formula	symmetry	theory	result
FrCmSe₂	#166	r2SCAN+rVV10	E above hull 0.0 meV atom⁻¹; density ρ 7.64 g/cc; total moment μ_tot 0.00 μB per formula unit; E_form (SOC) -1.881 eV atom⁻¹
CsF₂Fe₉NaO₂₄P₆	#2	r2SCAN+U	E above hull 2 meV atom⁻¹; density ρ 4.01 g/cc
CoMnO4	C2/c	r2SCAN+U	E above hull 152 meV atom⁻¹; density ρ 4.66 g/cc
NbO₈Sr₆	#225	r2SCAN	E above hull 65 meV atom⁻¹; cohesive energy per atom 5.62 eV atom⁻¹; density ρ 4.81 g/cc
AuTe₃TlZr	#11	r2SCAN+rVV10	E above hull 0.0 meV atom⁻¹; cohesive energy per atom 3.93 eV atom⁻¹; density ρ 8.25 g/cc; E_form (SOC) -0.623 eV atom⁻¹
Al₂Ba₃LaO₈	#13	r2SCAN	E above hull 87 meV atom⁻¹; cohesive energy per atom 5.94 eV atom⁻¹; density ρ 5.19 g/cc
BaCuSe₃Y	#63	r2SCAN+rVV10	E above hull 0.0 meV atom⁻¹; cohesive energy per atom 4.99 eV atom⁻¹; density ρ 5.73 g/cc
CaCuO₃Sr	#44	r2SCAN+U	E above hull 21 meV atom⁻¹; density ρ 4.91 g/cc
K₂Rh₃S₄	#69	r2SCAN	E above hull 17 meV atom⁻¹; cohesive energy per atom 4.14 eV atom⁻¹; density ρ 4.22 g/cc
CsP₂S₅ScSe₂	#5	r2SCAN+rVV10	E above hull 6 meV atom⁻¹; cohesive energy per atom 3.94 eV atom⁻¹; density ρ 3.15 g/cc
B₅EuF₃O₇	#36	r2SCAN	E above hull 0.0 meV atom⁻¹; cohesive energy per atom 6.40 eV atom⁻¹; density ρ 3.55 g/cc
KGaP2O7	P21/c	r2SCAN	E above hull 0.0 meV atom⁻¹; cohesive energy per atom 5.17 eV atom⁻¹; density ρ 3.32 g/cc